Computed values

Calculations on rhombohedral Al3GaBAs5 (R3m, #160) ((0001) in-plane biaxial strain of +1.5%) with GGA-PBEsol yield a lowest q = 0 optical phonon frequency ν_opt (minus sign if imaginary) of 46.75 cm-1.
Calculations on orthorhombic CuMgCsSe2 (Cmme, #67) with PET-OMat-S (machine-learned potential) yield a lowest q = 0 optical phonon frequency ν_opt (minus sign if imaginary) of -38.80 cm-1.